First-principles data

Crystal & Space group & Theory & Result \\
\hline
kyawthuite (bismuth antimonate) & C2/c, #15 & DFT (r2SCAN) & net magnetic moment μ 0.00 Bohr magnetons per atom \\
Pb2ZnWO6 & Pmn21 & hybrid DFT (HSE06) & computed minimum vertical gap between the valence and conduction bands 3.76 eV \\